First-principles data

We ran SevenNet-l3i5 (machine-learned potential) on Al2NP (space group R3m) and found that its unit-cell volume (hexagonal axes, Z = 3) is 177.3 Å³.

When In4Se3S (space group P21) is calculated with PET-MAD-S 1.6 (machine-learned potential) (remark: doubtful: it relaxed to a cell whose proportions differ from the given one's by over 8%), the unit cell volume (16 atoms) is 429.1 Å³.